DFT results

compound  functional  result
Pa-3 RuTe2(100)/I-42d ZnSnSb2(100)  r²SCAN+rVV10  work of separation 0.88 J/m²; shortest distance across 2.60 Å; interface dipole 0.13 eV
R-3m YOF(0001)/I-42d CuAlSe2(101)  r²SCAN+rVV10  work of separation 0.64 J/m²; shortest distance across 1.71 Å; interface dipole -1.45 eV
P-3m1 MgAl2C2(10-11)/Fm-3m NaI(110)  r²SCAN+rVV10  work of separation 0.41 J/m²; shortest distance across 2.75 Å; interface dipole 0.02 eV
P4_2/mnm MoO2(100)/Pm-3m MgAg(110)  r²SCAN+rVV10  work of separation 1.53 J/m²; shortest distance across 1.92 Å; contact potential 2.08 eV